| crystal | symmetry | system | method | result |
|---|---|---|---|---|
| Au1 Mg4 Pd3 | R-3m, #166 | (0001) surface, terminated by half a layer of Au over Mg | DFT (r2SCAN) | outward relaxation of surface Au atoms relative to the slab center -0.33 Å |
| Ag1 Ca1 O4 P1 | Cmcm, #63 | (001) surface, terminated by half a layer of Ca over O | DFT (r2SCAN) | outward relaxation of surface Ca atoms relative to the slab center -0.34 Å |
| S2 Sc3 Se1 | Immm, #71 | (010) surface, terminated by S2 Sc3 Se1 over S2 Sc3 Se1 | DFT (r2SCAN) | outward relaxation of surface Se atoms relative to the slab center 0.32 Å; outward relaxation of surface S atoms relative to the slab center 0.14 Å |
| Ho1 Ru1 Si1 | Pnma, #62 | (100) surface, terminated by Ho over Ru | DFT (r2SCAN) | outward relaxation of surface Ho atoms relative to the slab center -0.17 Å |
| yttrium dititanate | C2/m, #12 | (110) surface, terminated by O over O and Y | DFT (r2SCAN) | outward relaxation of surface O atoms relative to the slab center -0.02 Å |
| CaIrO3 | P6322 | (10-10) surface, ending in Ca over 2 O | DFT (r2SCAN) | outward relaxation of surface Ca atoms relative to the slab center -0.24 Å |